formula	symmetry	functional	unscreened Drude plasma energy [eV]	smallest eigenvalue of the unscreened plasma frequency tensor [eV]	ħω of the lowest plasmon [eV]	solar absorptance of an opaque sample [%]	visible light transmittance of a 10 nm film [%]	hyperbolic bandwidth [eV]
ErNiGe3	Cmmm	r²SCAN	4.25	2.56	16.75	44	21	0.00